Computed values

[r²SCAN+U] AgMnF₃ (space group P6₃/mmc): largest atomic moment = 4.06 μB, magnetisation = 0.00 T, lead of parallel spins over the best other order = -15.3 meV per magnetic atom
[HSE06] MnThSe₃ (space group Cmcm): calculated least direct gap = 1.71 eV
[PBEsol] TiCoCu₂ (space group P4mm): lowest optical phonon at the zone centre (negative if imaginary) = 156.5 cm⁻¹
[PBE] CaGeO2(OH)2 (space group P21/c): energy of formation = -1.71 eV/atom